Simulation summary

1. TiZn (space group P4/mmm): r2SCAN+rVV10 unit cell volume 30.36 Å³, number of formula units Z 1
2. Hg<sub>5</sub>ZnS<sub>3</sub>Se<sub>3</sub> (space group P3m1): PET-OMat-S (machine-learned potential) unit cell volume 331.9 Å³, number of formula units Z 1
3. Lu<sub>5</sub>Ru<sub>4</sub>In (space group P4/mmm): HSEsol+SOC unit cell volume 191.0 Å³, number of formula units Z 1
4. FeRh<sub>2</sub>Pt<sub>8</sub> (space group C2/m): r2SCAN unit cell volume 326.3 Å³, number of formula units Z 2, volume per atom 14.83 Å³
5. TiW3Mn4 (space group Im-3m): r2SCAN unit cell volume 209.9 Å³, number of formula units Z 2
6. BaAuZn<sub>2</sub>Ge (space group I4mm): MACE-MPA-0 (machine-learned potential) unit cell volume 226.6 Å³, number of atoms in the cell 10
7. MgIr6Ga6 (space group P6/mmm): MACE-MPA-0 (machine-learned potential) unit cell volume 209.8 Å³, number of formula units Z 1
8. Pb2TiSnO6 (space group P4/mmm): WC unit cell volume (10 atoms) 130.2 Å³
9. CdUTiO<sub>6</sub> (space group P-31c): r2SCAN unit cell volume 236.2 Å³, number of atoms in the cell 18
10. HfAgIn (space group Pmmn): r2SCAN unit cell volume (6 atoms) 122.6 Å³
11. MnAlZrO5 (space group Cc): r2SCAN+U unit cell volume (Z = 4) 345.3 Å³
12. ZnPSeS<sub>2</sub> (space group C2/m): PET-OMAD-S+D3(BJ) (machine-learned potential) unit cell volume 382.5 Å³, number of formula units Z 4, volume per atom 19.13 Å³
13. Li5Ag4 (space group I4/mmm): r2SCAN unit cell volume 294.7 Å³, number of formula units Z 2, volume per atom 16.37 Å³
14. NaRhCl4 (space group C2/c): r2SCAN+rVV10 unit cell volume 558.5 Å³, number of formula units Z 4
15. Ca<sub>2</sub>FeIrO<sub>6</sub> double perovskite: r2SCAN unit cell volume (Z = 2) 223.0 Å³, volume per atom 11.15 Å³
16. La<sub>2</sub>Rh<sub>2</sub>AlSi (space group P4mm): PET-OMat-S (machine-learned potential) unit cell volume (6 atoms) 132.8 Å³
17. SrAl4 (space group I4/mmm): PBEsol unit cell volume 213.8 Å³, number of atoms in the cell 10
18. SiBiSe<sub>3</sub> (space group P-31m): LDA unit cell volume (10 atoms) 260.1 Å³
19. Nb<sub>2</sub>Au (space group P4/nmm): r2SCAN unit cell volume (Z = 2) 106.9 Å³
20. VCd<sub>3</sub>Ga<sub>3</sub> (space group R-3m): HSE06 unit cell volume (hexagonal axes) 397.2 Å³, number of atoms in the cell 21
21. SrCl<sub>2</sub> (space group P6<sub>3</sub>/mmc): SCAN unit cell volume 149.5 Å³, number of atoms in the cell 6
22. La<sub>5</sub>Sn<sub>2</sub>O<sub>12</sub> (space group C2/m): r2SCAN unit cell volume (Z = 2) 602.7 Å³
23. Pb<sub>31</sub>TeSe<sub>32</sub> (space group C2/m): HSEsol unit cell volume (128 atoms) 3652 Å³
24. YFe5 (space group P6/mmm): PBEsol unit cell volume (6 atoms) 80.59 Å³
25. SnSi3C2Ge2 (space group Amm2): PBEsol unit cell volume 261.7 Å³, number of atoms in the cell 16, volume per atom 16.36 Å³
26. RhAl (space group R-3m): PBE unit cell volume (hexagonal axes) 81.06 Å³, number of atoms in the cell 6, volume per atom 13.51 Å³
27. Cd2HgZnSe4 (space group Pmm2): HSE06 unit cell volume 220.2 Å³, number of formula units Z 1, volume per atom 27.52 Å³
28. Ta<sub>3</sub>RhPt<sub>2</sub> (space group P4/mmm): HISS unit cell volume (Z = 1) 94.43 Å³
29. Li6Zn5O8 (space group P1): r2SCAN unit cell volume 192.7 Å³, number of formula units Z 1
30. CsCl-type LaMg: r2SCAN unit cell volume 63.03 Å³, number of formula units Z 1, volume per atom 31.51 Å³
31. 2H-TaSe<sub>2</sub>: r2SCAN unit cell volume 140.5 Å³, number of atoms in the cell 6, volume per atom 23.42 Å³
32. SrO<sub>2</sub> (space group I4/mmm): r2SCAN+SOC unit cell volume (6 atoms) 83.54 Å³, volume per atom 13.92 Å³